Task: estimate the DFT (r2SCAN) result for B19 WIr [Pmma].
Answer: magnetic moment per formula unit 0.00 μB

Task: estimate the DFT (r2SCAN) result for Li3Zr16Zn29 [R32].
Answer: magnetic moment per formula unit 17.63 μB

Task: estimate the SOGGA result for PdNO2F6 [Cmmm] (remark: another spin order may be lower).
Answer: magnetic moment per formula unit 0.98 μB

Q: What does DFT (PBEsol) give for orthorhombic BaBi2 [Cmcm]?
A: The magnetic moment per formula unit is 0.00 μB.

Q: What does DFT (r2SCAN) give for tetragonal CeScO2Se [P4mm]?
A: The magnetic moment per formula unit is 0.00 μB.

Q: What does DFT (r2SCAN) give for AgMnF3 [Pm-3m] (remark: other calculations of this phase find no net moment)?
A: The magnetic moment per formula unit is 4.90 μB.

Task: estimate the DFT (r2SCAN) result for hexagonal YAuSi [P-6m2].
Answer: magnetic moment per formula unit 0.00 μB

Task: estimate the DFT (r2SCAN) result for rhombohedral HeTi8C4 [R-3m].
Answer: magnetic moment per formula unit 0.00 μB